Computed values

| Formula | System | Method | Remark | Result |
|---|---|---|---|---|
| SiC | Pt migration by the interstitial mechanism, 4H, charge +2 | RPA+ on HSE06's orbitals | this method missed its lab check | ΔEm for migration in the (0 0 1) plane 1.88 eV |
| β-gallium oxide | tin hopping between interstitial positions, +4 charge state | r²SCAN | r2SCAN's barrier changed by +0.36 eV from the smaller supercell to the larger, so it may not be converged in the cell's size; In r2SCAN a form with the displaced host atom further from the guest, or the host further rearranged, lies up to 0.5 eV below the lowest compact form; this method missed its lab check | activation energy for migration along [0 0 1] 1.11 eV |
| GaN | Fe migration by the interstitial mechanism, wurtzite, charge +2, unpaired electrons: 4 | RPA+ on r2SCAN's orbitals | this method missed its lab check | ΔEm for migration in the (0 0 1) plane 1.07 eV |
| hexagonal boron nitride | vacancy-assisted diffusion of substitutional phosphorus on nitrogen sites, +1 charge state | HSE | r2SCAN's value in the smaller cell, where this and the later corrections are taken, differs from the larger cell's by 0.21 eV; this method missed its lab check | ΔEm for migration in the (0 0 1) plane 5.50 eV |